First-principles data

K2Ca6Si4O15 (P2/c), Li on Ca's site, site 2e at 0 0.7 0.25
functional: r2SCAN with HSE06 band edges
remark: further charges may be stable
ZPL energy for electron capture by the 0 charge state: 5.19 eV
lattice relaxation energy for electron capture by the 0 charge state: 1.23 eV
mean phonon energy of the q → q − 1 electron-capture transition with q = 0: 70 meV
S (Huang–Rhys, lower bound) for e⁻ capture at q = 0: 17.6
classical activation energy for non-radiative electron capture by a centre of charge 0: 3.20 eV
emission maximum assuming radiative electron capture by a center of charge 0: 3.96 eV

ScAlTeO6 (P-31c), Ce_{Sc}
functional: r2SCAN with HSE06 band edges
ZPL for capture of a valence-band hole (initial charge state 0): 3.34 eV
lattice reorganization energy λ (h⁺ capture, initial q = 0): 0.85 eV
avg. phonon energy (h⁺ capture at q = 0): 83 meV
lower bound on the Huang–Rhys factor S for hole capture in charge state 0: 10.2
classical activation barrier to radiationless hole capture at a centre of charge 0: 1.84 eV
photoluminescence peak energy for radiative recombination of a valence-band hole with the defect in charge state 0: 2.49 eV

Ga5P3Se3 (Pmm2), Mn_{Ga}, Wyckoff site 2g, x = 0, y = 0.34, z = 0.01
functional: r2SCAN with HSE06 band edges
ZPL energy for electron capture by the 0 charge state: 1.08 eV
lattice relaxation energy for electron capture by the 0 charge state: 0.22 eV
mean phonon energy of the q → q − 1 electron-capture transition with q = 0: 23 meV
emission maximum assuming radiative electron capture by a center of charge 0: 0.86 eV

M'-type lutetium tantalate, Ta_{Lu}
functional: r2SCAN with HSE06 band edges
ZPL for capture of a valence-band hole (initial charge state +1): 4.08 eV
lattice reorganization energy λ (h⁺ capture, initial q = +1): 0.83 eV
avg. phonon energy (h⁺ capture at q = +1): 76 meV
lower bound on the Huang–Rhys factor S for hole capture in charge state +1: 10.9
classical activation barrier to radiationless hole capture at a centre of charge +1: 3.21 eV
photoluminescence peak energy for radiative recombination of a valence-band hole with the defect in charge state +1: 3.25 eV

forsterite (magnesium orthosilicate) (Pnma), Si_{i}
functional: r2SCAN with HSE06 band edges
remark: further charges may be stable
ZPL energy for electron capture by the +3 charge state: 3.61 eV
lattice relaxation energy for electron capture by the +3 charge state: 1.70 eV
mean phonon energy of the q → q − 1 electron-capture transition with q = +3: 64 meV
S (Huang–Rhys, lower bound) for e⁻ capture at q = +3: 26.5
classical activation energy for non-radiative electron capture by a centre of charge +3: 0.54 eV
emission maximum assuming radiative electron capture by a center of charge +3: 1.91 eV

diamond (carbon), Mn_{i}
functional: r2SCAN with HSE06 band edges
ZPL energy for electron capture by the +1 charge state: 3.38 eV
lattice relaxation energy for electron capture by the +1 charge state: 0.40 eV
mean phonon energy of the q → q − 1 electron-capture transition with q = +1: 52 meV
S (Huang–Rhys, lower bound) for e⁻ capture at q = +1: 7.7
classical activation energy for non-radiative electron capture by a centre of charge +1: 5.56 eV
emission maximum assuming radiative electron capture by a center of charge +1: 2.98 eV

triclinic silver dimolybdate, N_{O}, 2i site at (0.14, 0.75, 0.84)
functional: r2SCAN with HSE06 band edges
ZPL energy for electron capture by the 0 charge state: 2.03 eV
lattice relaxation energy for electron capture by the 0 charge state: 0.40 eV
mean phonon energy of the q → q − 1 electron-capture transition with q = 0: 59 meV
classical activation energy for non-radiative electron capture by a centre of charge 0: 1.64 eV
emission maximum assuming radiative electron capture by a center of charge 0: 1.63 eV
full width at half maximum of the emission band at 300 K for electron capture at charge 0: 0.40 eV

cesium tetraazidopalladate(II) (P21/c), Vac_{N}, 4e Wyckoff site, (x, y, z) = (0.16, 0.68, 0.63)
functional: r2SCAN with HSE06 band edges
remark: Its formation energy is below zero at every Fermi level, so either the crystal takes up this defect in bulk, or a competing phase that would limit it isn't listed
ZPL for capture of a valence-band hole (initial charge state 0): 1.56 eV
lattice reorganization energy λ (h⁺ capture, initial q = 0): 0.95 eV
avg. phonon energy (h⁺ capture at q = 0): 65 meV
classical activation barrier to radiationless hole capture at a centre of charge 0: 0.10 eV

GeTa2O6 (Cc), interstitial Ge
functional: r2SCAN with HSE06 band edges
remark: further charges may be stable
ZPL energy for electron capture by the +4 charge state: 1.85 eV
lattice relaxation energy for electron capture by the +4 charge state: 0.73 eV
mean phonon energy of the q → q − 1 electron-capture transition with q = +4: 59 meV
S (Huang–Rhys, lower bound) for e⁻ capture at q = +4: 12.2
emission maximum assuming radiative electron capture by a center of charge +4: 1.12 eV

AgCuGa2Te2Se2 (C2), Vac_{Te}
functional: r2SCAN+rVV10 with HSE06 band edges
ZPL for capture of a valence-band hole (initial charge state +1): 0.64 eV
lattice reorganization energy λ (h⁺ capture, initial q = +1): 0.12 eV
avg. phonon energy (h⁺ capture at q = +1): 12 meV
classical activation barrier to radiationless hole capture at a centre of charge +1: 0.58 eV
photoluminescence peak energy for radiative recombination of a valence-band hole with the defect in charge state +1: 0.52 eV
PL FWHM (300 K, hole capture, initial charge +1): 0.19 eV

AgAlTeSe (I212121), F_{Se}
functional: r2SCAN+rVV10 with HSE06 band edges
ZPL energy for electron capture by the 0 charge state: 1.21 eV
lattice relaxation energy for electron capture by the 0 charge state: 0.34 eV
mean phonon energy of the q → q − 1 electron-capture transition with q = 0: 27 meV
S (Huang–Rhys, lower bound) for e⁻ capture at q = 0: 12.6
classical activation energy for non-radiative electron capture by a centre of charge 0: 0.55 eV
emission maximum assuming radiative electron capture by a center of charge 0: 0.87 eV

cubic scandium oxide (Ia-3), C_{i}
functional: r2SCAN with HSE06 band edges
remark: further charges may be stable
ZPL energy for electron capture by the +4 charge state: 2.92 eV
lattice relaxation energy for electron capture by the +4 charge state: 1.65 eV
mean phonon energy of the q → q − 1 electron-capture transition with q = +4: 55 meV
S (Huang–Rhys, lower bound) for e⁻ capture at q = +4: 30.0
classical activation energy for non-radiative electron capture by a centre of charge +4: 0.25 eV
emission maximum assuming radiative electron capture by a center of charge +4: 1.28 eV

M-yttrium tantalate (C2/c), N_{O}, at (0.24, 0.47, 0.21), Wyckoff 8f
functional: r2SCAN with HSE06 band edges
ZPL energy for electron capture by the 0 charge state: 3.82 eV
lattice relaxation energy for electron capture by the 0 charge state: 1.21 eV
mean phonon energy of the q → q − 1 electron-capture transition with q = 0: 53 meV
S (Huang–Rhys, lower bound) for e⁻ capture at q = 0: 22.6
emission maximum assuming radiative electron capture by a center of charge 0: 2.61 eV

dicalcium hexaborate (P21/c), Li_{Ca}, 4e Wyckoff site, (x, y, z) = (0.42, 0.16, 0.64)
functional: r2SCAN with HSE06 band edges
remark: further charges may be stable
ZPL energy for electron capture by the 0 charge state: 5.79 eV
lattice relaxation energy for electron capture by the 0 charge state: 1.46 eV
mean phonon energy of the q → q − 1 electron-capture transition with q = 0: 110 meV
S (Huang–Rhys, lower bound) for e⁻ capture at q = 0: 13.3
classical activation energy for non-radiative electron capture by a centre of charge 0: 3.21 eV
emission maximum assuming radiative electron capture by a center of charge 0: 4.33 eV

KCu2NbSe4 (Ama2), Vac_{Se}, Wyckoff 4b, (x, y, z) = (0.25, 0.29, 0.49)
functional: r2SCAN+rVV10 with HSE06 band edges
remark: further charges may be stable
ZPL energy for electron capture by the +1 charge state: 1.31 eV
lattice relaxation energy for electron capture by the +1 charge state: 0.58 eV
mean phonon energy of the q → q − 1 electron-capture transition with q = +1: 9 meV
S (Huang–Rhys, lower bound) for e⁻ capture at q = +1: 61.7
classical activation energy for non-radiative electron capture by a centre of charge +1: 0.23 eV
emission maximum assuming radiative electron capture by a center of charge +1: 0.73 eV

AgScS2 (P-3m1), Mn_{Sc}
functional: r2SCAN with HSE06 band edges
ZPL energy for electron capture by the 0 charge state: 1.19 eV
lattice relaxation energy for electron capture by the 0 charge state: 0.42 eV
mean phonon energy of the q → q − 1 electron-capture transition with q = 0: 30 meV
emission maximum assuming radiative electron capture by a center of charge 0: 0.77 eV

hafnium disulfide (P63/mmc), Al_{Hf}
functional: r2SCAN+rVV10 with HSE06 band edges
ZPL energy for electron capture by the 0 charge state: 1.47 eV
lattice relaxation energy for electron capture by the 0 charge state: 0.74 eV
mean phonon energy of the q → q − 1 electron-capture transition with q = 0: 28 meV
S (Huang–Rhys, lower bound) for e⁻ capture at q = 0: 26.5
classical activation energy for non-radiative electron capture by a centre of charge 0: 0.18 eV
emission maximum assuming radiative electron capture by a center of charge 0: 0.74 eV

M-LiTa3O8, Ta_{Li}
functional: hybrid DFT (HSE06)
ZPL for capture of a valence-band hole (initial charge state +3): 3.98 eV
lattice reorganization energy λ (h⁺ capture, initial q = +3): 1.00 eV
avg. phonon energy (h⁺ capture at q = +3): 84 meV
lower bound on the Huang–Rhys factor S for hole capture in charge state +3: 11.8
classical activation barrier to radiationless hole capture at a centre of charge +3: 2.24 eV
photoluminescence peak energy for radiative recombination of a valence-band hole with the defect in charge state +3: 2.99 eV

aluminum tantalate (I41md), Ta_{Al}
functional: r2SCAN with HSE06 band edges
ZPL for capture of a valence-band hole (initial charge state +1): 3.35 eV
lattice reorganization energy λ (h⁺ capture, initial q = +1): 1.12 eV
avg. phonon energy (h⁺ capture at q = +1): 72 meV
lower bound on the Huang–Rhys factor S for hole capture in charge state +1: 15.6
photoluminescence peak energy for radiative recombination of a valence-band hole with the defect in charge state +1: 2.23 eV

lead tetraborate (Pmn21), C_{O}, Wyckoff 4b, (x, y, z) = (0.22, 0.87, 0.32)
functional: r2SCAN with HSE06 band edges
remark: further charges may be stable
ZPL for capture of a valence-band hole (initial charge state -2): 3.60 eV
lattice reorganization energy λ (h⁺ capture, initial q = -2): 1.24 eV
avg. phonon energy (h⁺ capture at q = -2): 89 meV
photoluminescence peak energy for radiative recombination of a valence-band hole with the defect in charge state -2: 2.37 eV
PL FWHM (300 K, hole capture, initial charge -2): 0.81 eV

Cu2Ga2Te3S (C2), vanadium at the Cu position
functional: r2SCAN+rVV10 with HSE06 band edges
ZPL for capture of a valence-band hole (initial charge state 0): 1.19 eV
lattice reorganization energy λ (h⁺ capture, initial q = 0): 0.11 eV
photoluminescence peak energy for radiative recombination of a valence-band hole with the defect in charge state 0: 1.08 eV
PL FWHM (300 K, hole capture, initial charge 0): 0.18 eV

Ga3AlP4 (P-43m), P_{Ga}
functional: hybrid DFT (HSE06)
ZPL for capture of a valence-band hole (initial charge state +1): 1.21 eV
lattice reorganization energy λ (h⁺ capture, initial q = +1): 0.28 eV
avg. phonon energy (h⁺ capture at q = +1): 40 meV
lower bound on the Huang–Rhys factor S for hole capture in charge state +1: 6.9
classical activation barrier to radiationless hole capture at a centre of charge +1: 0.79 eV
photoluminescence peak energy for radiative recombination of a valence-band hole with the defect in charge state +1: 0.93 eV

orthorhombic arsenic pentoxide, Vac_{O}, Wyck. 4a, frac. coords. 0.1 0.32 0.54
functional: r2SCAN with HSE06 band edges
ZPL for capture of a valence-band hole (initial charge state +1): 2.52 eV
lattice reorganization energy λ (h⁺ capture, initial q = +1): 1.57 eV
avg. phonon energy (h⁺ capture at q = +1): 61 meV
lower bound on the Huang–Rhys factor S for hole capture in charge state +1: 25.8
classical activation barrier to radiationless hole capture at a centre of charge +1: 0.14 eV
photoluminescence peak energy for radiative recombination of a valence-band hole with the defect in charge state +1: 0.95 eV

Mg2BrCl3 (R-3m), Al_{Mg}, 9e Wyckoff site, (x, y, z) = (0.5, 0, 0)
functional: r2SCAN+rVV10 with HSE06 band edges
ZPL for capture of a valence-band hole (initial charge state 0): 4.89 eV
lattice reorganization energy λ (h⁺ capture, initial q = 0): 1.37 eV
avg. phonon energy (h⁺ capture at q = 0): 26 meV
lower bound on the Huang–Rhys factor S for hole capture in charge state 0: 52.3
classical activation barrier to radiationless hole capture at a centre of charge 0: 2.26 eV
photoluminescence peak energy for radiative recombination of a valence-band hole with the defect in charge state 0: 3.52 eV

orthorhombic BeSiN2 (Pna21), interstitial N
functional: r2SCAN with HSE06 band edges
ZPL for capture of a valence-band hole (initial charge state -1): 3.50 eV
lattice reorganization energy λ (h⁺ capture, initial q = -1): 1.98 eV
photoluminescence peak energy for radiative recombination of a valence-band hole with the defect in charge state -1: 1.52 eV
PL FWHM (300 K, hole capture, initial charge -1): 0.92 eV

spinel ZnSc2S4, S_{Zn}
functional: r2SCAN with HSE06 band edges
remark: further charges may be stable
ZPL energy for electron capture by the +1 charge state: 1.15 eV
lattice relaxation energy for electron capture by the +1 charge state: 0.59 eV
mean phonon energy of the q → q − 1 electron-capture transition with q = +1: 26 meV
S (Huang–Rhys, lower bound) for e⁻ capture at q = +1: 22.8
classical activation energy for non-radiative electron capture by a centre of charge +1: 0.14 eV
emission maximum assuming radiative electron capture by a center of charge +1: 0.56 eV

Na2LuMoO4(PO4) (Ibca), Ho on Na's site
functional: r2SCAN with HSE06 band edges
remark: further charges may be stable
ZPL for capture of a valence-band hole (initial charge state +1): 4.28 eV
lattice reorganization energy λ (h⁺ capture, initial q = +1): 1.69 eV
avg. phonon energy (h⁺ capture at q = +1): 60 meV
classical activation barrier to radiationless hole capture at a centre of charge +1: 0.99 eV
photoluminescence peak energy for radiative recombination of a valence-band hole with the defect in charge state +1: 2.58 eV
PL FWHM (300 K, hole capture, initial charge +1): 0.83 eV

CaIn2S4 (Cccm), interstitial In
functional: r2SCAN with HSE06 band edges
remark: further charges may be stable
ZPL energy for electron capture by the +2 charge state: 2.44 eV
lattice relaxation energy for electron capture by the +2 charge state: 0.40 eV
mean phonon energy of the q → q − 1 electron-capture transition with q = +2: 28 meV
S (Huang–Rhys, lower bound) for e⁻ capture at q = +2: 14.2
classical activation energy for non-radiative electron capture by a centre of charge +2: 2.59 eV
emission maximum assuming radiative electron capture by a center of charge +2: 2.04 eV

Y6WO12 (R-3), O_{i}
functional: r2SCAN with HSE06 band edges
ZPL for capture of a valence-band hole (initial charge state -1): 2.27 eV
lattice reorganization energy λ (h⁺ capture, initial q = -1): 1.97 eV

Sr3CaHf4O12 (Pm), N_{O}, 2c position, (x, y, z) = (0.71, 0.29, 0.69)
functional: r2SCAN with HSE06 band edges
remark: further charges may be stable
ZPL energy for electron capture by the 0 charge state: 3.59 eV
lattice relaxation energy for electron capture by the 0 charge state: 1.23 eV
mean phonon energy of the q → q − 1 electron-capture transition with q = 0: 52 meV
S (Huang–Rhys, lower bound) for e⁻ capture at q = 0: 23.8
emission maximum assuming radiative electron capture by a center of charge 0: 2.36 eV

Sm3Au3Bi4 (I-43d), C on Bi's site
functional: r2SCAN+rVV10 with HSE06 band edges
ZPL energy for electron capture by the 0 charge state: 0.57 eV
lattice relaxation energy for electron capture by the 0 charge state: 0.43 eV

BaGe2P2 (P42mc), Ge vacancy, site 4e at 0.17 0.5 0.62
functional: r2SCAN with HSE06 band edges
ZPL energy for electron capture by the +1 charge state: 0.90 eV
lattice relaxation energy for electron capture by the +1 charge state: 0.31 eV
emission maximum assuming radiative electron capture by a center of charge +1: 0.60 eV
full width at half maximum of the emission band at 300 K for electron capture at charge +1: 0.30 eV